Simulation summary

NbIrSr$_{2}$O$_{6}$ (#14); r2SCAN; mass per unit volume: 7.33 g cm⁻³; E$_{compound}$ − E$_{competing}$ phases: 4 meV/atom; cohesive energy E$_{c}$: 6.04 eV atom⁻¹